AuTc(PO$_4$)$_2$ (P$\bar{1}$, no. 2) by r²SCAN -> mean electron mass 5.60 electron masses
C$_{10}$H$_{18}$O$_5$ (C2, no. 5) by r²SCAN+rVV10 -> mean electron mass 1.70 electron masses
monoclinic yttrium sesquioxide by GLLB-SC -> mean electron mass 1.15 electron masses
CuCd2GaS4 (I-42m) by HSE -> mean electron mass 0.18 electron masses
Ba$_2$V$_2$TeO$_{10}$ (Pbca, no. 61) by r²SCAN -> mean electron mass 6.50 electron masses
Ag$_2$Al$_2$SeS$_3$ (C2, no. 5) by DFT-LDA -> mean electron mass 0.18 electron masses
C$_{10}$H$_4$Fe$_2$O$_7$S (P$\bar{1}$, no. 2) by r²SCAN+rVV10 -> mean electron mass 27.00 electron masses
SrBi2O4 (R-3m), sheet, 1 layer by r²SCAN+D3(BJ) (remark: doubtful: two programs disagree under rVV10) -> mean electron mass 1.71 electron masses
RaNiIO$_6$ (P312, no. 149) by r²SCAN -> mean electron mass 3.00 electron masses
low-temperature lawsonite CaAl$_2$Si$_2$O$_7$(OH)$_2$·H$_2$O (Pna2$_1$, no. 33) by r²SCAN -> mean electron mass 0.47 electron masses
zinc manganese telluride ZnMnTe$_2$ (R3m, no. 160) by r²SCAN+rVV10 -> mean electron mass 0.63 electron masses
RhBr$_2$Cl (Fddd, no. 70) by r²SCAN+rVV10 -> mean electron mass 3.00 electron masses
CaNiPt3O8 (R-3m) by r²SCAN+U -> mean electron mass 2.00 electron masses
TlAuCl2F2 (C2/c) by r²SCAN+rVV10 -> mean electron mass 2.90 electron masses
mercury zinc telluride HgZnTe$_2$ (Pna2$_1$, no. 33) by r²SCAN+rVV10 -> mean electron mass 0.06 electron masses
Bi6O8ICl (I4/mmm) by mBJ -> mean electron mass 0.35 electron masses